Simulation summary

compound; symmetry; case; theory; remark; result
GeSiS3; P21/c, #14; S-on-Ge antisite; DD-RSH-CAM; -; "E(+2/0) - E_VBM 0.53 eV; E_CBM - E(+2/0) 2.75 eV; E(0/-4) - E_VBM 2.00 eV; E_CBM - E(0/-4) 1.27 eV"
Hf2RuPdSb2; I-42d, #122; -; r2SCAN; signs depend on the cell's orientation; "e14 component of the piezoelectric stress tensor 0.25 C/m²; e36 component of the piezoelectric stress tensor 0.32 C/m²"
AsSe2; C2/m; -; r2SCAN with spin–orbit coupling; The undoped crystal's own electrons and holes change the coefficient by 10 μV/K or more up to 10¹⁹ per cm³ at 900 K, and the second set's often at heavier doping and lower temperature too. Those values hang on the gap, and on giving electrons and holes the same relaxation time. r2SCAN usually makes a gap too narrow. HSE06 gives these bands a gap of 1.06 eV; "undoped Seebeck coefficient along the best-conducting direction at 600 K 61 μV/K; undoped Seebeck coefficient along the best-conducting direction at 900 K 34 μV/K; thermopower S at 600 K (undoped, direction of second-highest electrical conductivity) 104 μV/K; thermopower S at 900 K (undoped, direction of second-highest electrical conductivity) 87 μV/K; undoped Seebeck coefficient along the third-best conducting direction at 600 K -712 μV/K; undoped Seebeck coefficient along the third-best conducting direction at 900 K -487 μV/K"
Li4CrO4; Cmcm, #63; -; r2SCAN+U; -; "electron effective mass along [100] 2.7 m_0; effective electron mass in the c direction 3.4 m_0; electron effective mass along [010] 6.9 m_0"
RbCl(100) grown on t-HfO2(001); -; -; r2SCAN+rVV10; -; "interface separation energy 0.39 J/m^2; minimum interfacial distance 2.62 angstrom; interfacial dipole -1.72 eV"
SrRh4As12; Im-3, #204; -; r2SCAN; -; "shortest Rh–As bond length 2.48 angstrom; shortest Sr–As bond length 3.27 angstrom"
CaAgBi; P63mc, #186; holes; HSE06 with spin–orbit coupling; -; "absolute Seebeck coefficient S(T = 300 K) at doping level N = 1e+18 cm⁻³ -47 μV/K; absolute Seebeck coefficient S(T = 300 K) at doping level N = 1e+19 cm⁻³ -43 μV/K; absolute Seebeck coefficient S(T = 300 K) at doping level N = 1e+20 cm⁻³ 24 μV/K"
Cd2SPo; I-42d, #122; -; PET-MAD-S 1.6 (machine-learned potential); -; enthalpy of formation -0.6 eV atom⁻¹
Nb7Ge; Pm-3, #200; -; r2SCAN; -; enthalpy of formation -0.2 eV atom⁻¹
HfZrNb2; Cmm2; -; r2SCAN; -; "imaginary dielectric function ε2 (interband only) at 0.5 eV 142; imaginary dielectric function ε2 (interband only) at 0.75 eV 81; imaginary dielectric function ε2 (interband only) at 1 eV 45; imaginary dielectric function ε2 (interband only) at 1.25 eV 30; imaginary dielectric function ε2 (interband only) at 1.5 eV 18; imaginary dielectric function ε2 (interband only) at 2 eV 12"
ThRh2B2C; I4/mmm; -; r2SCAN; -; "Bader volume averaged over Th sites 19.4 Å³; Bader volume averaged over Rh sites 16.0 Å³; Bader volume averaged over B sites 5.5 Å³; Bader volume averaged over C sites 13.9 Å³"
monoclinic SiP2O7; P21/c, #14; -; HSE06; -; "optical permittivity ε_opt 2.55; n 1.60; linear birefringence 0.006; reflectivity below the band gap 0.053; electronic polarizability 9.01 Å³ per formula unit"
SrRhSn; P4/nmm, #129; -; r2SCAN+rVV10; -; g(EF) 0.66 per eV per atom
Zn2Cd2STe3; C2, #5; -; Stillinger-Weber (force field); -; bulk modulus K 57 GPa
Tl2SrUS4; P2/m, #10; -; r2SCAN+rVV10; -; "conduction-band density-of-states effective mass 2.2 m_0; effective density of states for electrons at T = 300 K 8.3e+19 per cm³; splitting between the lowest CB and the next like-spin CB 0.12 eV; effective mass of holes 2.6 m_0; valence-band density-of-states effective mass 3.7 m_0; VB effective density of states at 300 K 1.8e+20 per cm³"
La2FeGeO6; P-1, #2; -; r2SCAN+U; -; average volume per atom 12 A^3/atom
RhIr2Al4; R-3m, #166; -; r2SCAN; -; bulk modulus K 192 GPa
Li2IrAgH6; P-3m1, #164; -; r2SCAN; -; computed VBM–CBM gap 2.3 eV
Ga2AsP(001) contacted by Pt2Si; -; -; r2SCAN with HSE06 band edges; "this method failed a lab check: a barrier's change between two contacts on one III–V crystal; this method failed a lab check: a barrier's change between two nitrides or other such compounds on Si or Ge"; "n-type Schottky barrier 1.40 eV; p-type Schottky barrier 0.406 eV"
BaLaSn2O6; Fm-3m, #225; -; HSE06; -; average volume per atom 14 A^3/atom
Mg4ZnTe5; R-3m, #166; -; PBEsol; -; computed VBM–CBM gap 0.0 eV
Ba2YMoO6; P-1, #2; neutral Ba vacancy defect, Ba-rich conditions; r2SCAN+U; -; change in total magnetization 0.0 Bohr magnetons
CdSr2IrO5; Immm; -; vdW-DF2; -; enthalpy of formation -1.9 eV atom⁻¹
SrB2O4; P21/c; -; r2SCAN; -; static k value 8